First-principles data

Crystal  Space group  Theory  μp (full-matrix-element calculation) [cm2/V·s]
zinc-blende GaN  F-43m  full matrix elements in PBEsol, on HSE06's bands  98
ZnBe3Se4  P-43m  full matrix elements in PBEsol, on HSE06's bands  120